Compound  Symmetry  Theory  Mean distance between the silicon site and the 6 closest atoms [Å]
Mg2SnSi2O8  C2/m  HSE06 hybrid DFT  1.813